Formula & Space group & Case & Method & Remark & Result & observed \\
\hline
ZnHfN2 & I-42d & - & PBEsol & without LO-TO splitting & maximum zone-center phonon frequency (no LO-TO splitting) 750 cm-1 & - \\
AlAsO₄ & I-4, tetragonal & free holes & r²SCAN + spin-orbit coupling & The holes are so heavy that they may hop rather than move in bands, which the calculation assumes & thermoelectric power at 300 K and a carrier density of 1e+18 cm⁻³ 892 uV/K; thermoelectric power at 300 K and a carrier density of 1e+19 cm⁻³ 694 uV/K; thermoelectric power at 300 K and a carrier density of 1e+20 cm⁻³ 495 uV/K; thermoelectric power at 300 K and a carrier density of 1e+21 cm⁻³ 298 uV/K & - \\
cubic tantalum nitride (100) contact to hexagonal magnesium telluride (10-10) & - & - & r²SCAN+rVV10 with HSE06 band edges & this method failed a lab check: a barrier's change between two metals on one substrate & Schottky barrier to the conduction band 1.08 eV; Schottky barrier to the valence band 2.03 eV & - \\
Zr2PdGe2 & C2/m & - & r2SCAN & - & interband ε2 at 3 eV 14; interband ε2 at 5 eV 11 & - \\
TmAcWO6 & P312 & Mn on W's site & r²SCAN with HSE06 band edges & - & zero-phonon line for electron capture in charge state -1 3.21 eV; structural relaxation energy after a defect of charge -1 captures an electron 0.77 eV; average phonon energy ⟨ħω⟩ for electron trapping at a defect of charge -1 71 meV; lower limit of the Huang-Rhys parameter for electron capture at q = -1 10.8; peak emission energy Eem for electron capture at charge -1 (if radiative) 2.44 eV & - \\
Ca₂Ga₃NiZn₄ & P-4m2, tetragonal & - & r2SCAN & - & worst-axis ρ0λ 23.3 ×10⁻¹⁶ Ω m² & - \\
B₆LaNi₁₂ & Cmc2₁, orthorhombic & - & vdW-DF3-opt2 & - & formation enthalpy -0.41 eV per atom & - \\
orthorhombic strontium bismuth tantalate (100)/tetragonal InGaP₂ (001) [zincblende (100)] stack & - & - & r²SCAN+rVV10 with HSE06 band edges & - & valence band offset Ev(film) − Ev(substrate) -2.69 eV; conduction band offset Ec(film) − Ec(substrate) -0.74 eV & - \\
I₃SrTl & Cmcm, orthorhombic & - & r²SCAN shifted to the HSE06 gap + spin-orbit coupling & - & photon energy hν at the 1 per micron onset of direct absorption 3.81 eV; theoretical E_onset − Eg 0.13 eV; photon energy hν at the 10 per micron onset of direct absorption 4.03 eV; direct-transition absorption coefficient α(589 nm) 0.00 per μm; η_max of an ideal 0.5 μm thick solar cell (direct transitions only) 0.2 % & - \\
Ag₂I₄Ni & Fmm2, orthorhombic & - & r²SCAN+U+rVV10 shifted to the HSE06 gap & - & real part of the refractive index for E ∥ a at 589 nm 2.41; refractive index along the b axis at 589 nm 2.72; refractive index along the c axis at 589 nm 2.48 & - \\
Li2Tl3Br5 & Immm & - & r²SCAN+rVV10 & - & energy above the ground-state hull 16 meV per atom; cohesion energy 3.02 eV per atom; calculated density 6.13 g/cm³; E_form (SOC) -1.197 eV per atom & - \\
TeSe5 & C2 & (100) surface, ending in 2 Se over TeSe, from the bulk band edges & r²SCAN+rVV10 & - & CBM depth below vacuum 4.30 eV & - \\
Al₄O₁₀SnTi & Amm2, orthorhombic & - & HSE06 & without LO-TO splitting & maximum zone-center phonon frequency (no LO-TO splitting) 892 cm-1 & - \\
InSnTaO6 & P312 & (10-11) surface & r2SCAN & - & surface energy per unit area 1.29 J/m^2 & - \\
Ga₉In₂Sr₃ & Immm, orthorhombic & - & r2SCAN & - & absorption cross section per particle volume (C_abs/V) for a small sphere immersed in water, 400 to 700 nm 11 μm²/μm³; absorption cross section per particle volume (C_abs/V) for a small sphere immersed in water, 700 to 1350 nm 4.9 μm²/μm³ & - \\
Be₃O₄Sr & P-62c, hexagonal & native O interstitial, in the growth that favours it most & r²SCAN with HSE06 band edges & - & defect formation energy at mid-gap 0.27 eV & - \\
B₂LuO₆Rb₃ & P-3m1, trigonal & - & r²SCAN shifted to the HSE06 gap & - & photon energy hν at the 1 per micron onset of direct absorption 5.26 eV; theoretical E_onset − Eg 0.92 eV; photon energy hν at the 10 per micron onset of direct absorption 7.78 eV; direct-transition absorption coefficient α(589 nm) 0.00 per μm; η_max of an ideal 0.5 μm thick solar cell (direct transitions only) 0.0 % & - \\
C₁₀H₁₈O₆Zn & P2₁/c, monoclinic & - & r²SCAN+rVV10 & - & electron effective mass 2.30 mₑ & - \\
Cl₆CsGaInK & R3, rhombohedral & - & r2SCAN & - & min. optical phonon freq. at Γ (imag. as negative) 40.15 cm-1; ε∞ (isotropic average) 3.534; direction-averaged n(0) 1.880 & - \\
reidite (O₄SiZr) & - & Nb on the Zr site & r²SCAN with HSE06 band edges & - & donor level (1+/0) above Ev 3.35 eV; donor level (1+/0) below Ec 2.63 eV; acceptor level (0/1-) above Ev 5.56 eV & - \\
FeS & P-6m2, hexagonal & - & PBEsol+SOC & not the ground state & density of states N(E) averaged over approximately EF ± 0.2 eV 0.922 states/eV per atom; largest atomic spin magnetic moment 2.164 μB; maximum magnitude of the site-projected orbital moment 0.037 μB & FeS (hexagonal): ordered moment 4 μB (for Fe, neutron diffraction) \\
Bi₂O₇Sr₂ & Imma, orthorhombic & Li on the Sr site, site 4a at 0 0 0 & DD-RSH-CAM & - & donor level (1+/0) above Ev 1.55 eV; donor level (1+/0) below Ec 1.10 eV; acceptor level (0/1-) above Ev 2.00 eV; acceptor level (0/1-) below Ec 0.65 eV & - \\
Mg₃Sc & Pm-3m, cubic & - & r2SCAN & - & unscreened Drude ħω_p 3.72 eV; first (lowest) plasmon energy 11.49 eV; −ε1/ε2 at 633 nm 0.38; absorptance averaged over the solar spectrum in the opaque limit 36 %; T_vis of a 10 nm film 33 %; mean imaginary part of the interband dielectric function from 800 to 2500 nm 41 & - \\
O₁₂SSi₂Ta₂ & Cc, monoclinic & - & r²SCAN shifted to the HSE06 gap & - & static index of refraction (electronic only) 1.71; high-frequency dielectric constant 2.91; RI at 589 nm 1.73; birefringence in the long-wavelength limit 0.034; birefringence value (Δn) at λ = 589 nm 0.038; Abbe number 39 & - \\